Computed values

r2SCAN predicts that Mn₆PtInN₂ [Fm-3m] has a calculated density of 8.55 g/cm^3, a signed distance to the hull of all other phases (positive above) of 17 meV per atom, an E_coh of 4.18 eV/atom and a N(E_F) of 0.30 per eV per atom. r2SCAN gives Mn₂CoH₅ [I4mm] a calculated density of 4.87 g/cm^3, a signed distance to the hull of all other phases (positive above) of -41 meV per atom and an E_coh of 2.95 eV/atom. r2SCAN+rVV10 predicts that MoTeSe [P-6m2] has a calculated density of 7.28 g/cm^3, a signed distance to the hull of all other phases (positive above) of 31 meV per atom and an E_coh of 4.24 eV/atom. r2SCAN+U+rVV10 gives Co₂VO₄ [I4₁/amd] a calculated density of 5.31 g/cm^3 and a signed distance to the hull of all other phases (positive above) of 46 meV per atom. r2SCAN+rVV10 gives avogadrite (KBF4) [Pnma] a calculated density of 2.69 g/cm^3, a signed distance to the hull of all other phases (positive above) of -287 meV per atom and an E_coh of 5.08 eV/atom. When it is measured, the density is 2.505 g/cm³ (orthorhombic). r2SCAN gives Sc₂Ni₂Ge [Immm] a calculated density of 5.94 g/cm^3, an E_coh of 4.91 eV/atom and a N(E_F) of 0.69 per eV per atom. r2SCAN predicts that Cu3ScS3 [R-3] has a calculated density of 4.85 g/cm^3, a signed distance to the hull of all other phases (positive above) of 10 meV per atom and an E_coh of 4.45 eV/atom. PBE predicts that cubic GaP has a calculated density of 4.01 g/cm^3, a signed distance to the hull of all other phases (positive above) of -369 meV per atom and an E_coh of 3.48 eV/atom. In experiments on it, the density is 4.1297 g/cm³ (single crystal, 300 K) and the cohesive energy is 3.65 eV per atom (zincblende). r2SCAN gives rock-salt TiC [Fm-3m] a calculated density of 4.91 g/cm^3, a signed distance to the hull of all other phases (positive above) of -48 meV per atom, an E_coh of 7.13 eV/atom and a N(E_F) of 0.12 per eV per atom. In the lab, TiC (Fm-3m) shows a density of 4.91 g/cm³ (cubic fcc) and a cohesive energy of 7.3 eV per atom (rock salt). r2SCAN+rVV10 predicts that tetragonal CsN3 [I4/mcm] has a calculated density of 3.46 g/cm^3, a signed distance to the hull of all other phases (positive above) of -20 meV per atom and an E_coh of 4.04 eV/atom. In the lab, CsN3 (I4/mcm) shows a density of 3.5 g/cm³ (approximate). r2SCAN+rVV10 gives Pb₂OI₂ [P2₁/m] a calculated density of 6.73 g/cm^3, a signed distance to the hull of all other phases (positive above) of 76 meV per atom and an E_coh of 3.31 eV/atom. r2SCAN gives Hf₂TlC [P6₃/mmc] a calculated density of 13.41 g/cm^3, an E_coh of 6.33 eV/atom and a N(E_F) of 0.23 per eV per atom. As measured, Hf2TlC (P63/mmc) has a density of 13.65 g/cm³ (M2AX (211 MAX phase), theoretical density from lattice parameters).